Calculated properties

formula	space group	theory	result
ScTi2Ga2	P4/mbm	r²SCAN	E_hull 94 meV atom⁻¹; cohesive energy per atom 4.28 eV per atom; DOS at the Fermi level 0.95 per eV per atom; γ_band 11.25 mJ/(mol K²); crystal density 5.24 g/cm3
barium zinc aluminum germanide (BaZn2AlGe)	Imm2, no. 44	r²SCAN	E_hull 27 meV atom⁻¹; cohesive energy per atom 2.87 eV per atom; DOS at the Fermi level 0.28 per eV per atom; γ_band 3.30 mJ/(mol K²); crystal density 5.60 g/cm3
titanium tantalum vanadium germanide (TiTaV2Ge2)	P4mm, no. 99	r²SCAN	E_hull 9 meV atom⁻¹; cohesive energy per atom 5.50 eV per atom; DOS at the Fermi level 0.43 per eV per atom; γ_band 6.12 mJ/(mol K²); crystal density 8.75 g/cm3; formation energy with SOC -0.545 eV per atom
La-Au-Al compound La5Au3Al17	I4mm, no. 107	r²SCAN	E_hull 1 meV atom⁻¹; cohesive energy per atom 4.23 eV per atom; DOS at the Fermi level 0.27 per eV per atom; γ_band 16.0 mJ/(mol K²); crystal density 5.52 g/cm3; formation energy with SOC -0.602 eV per atom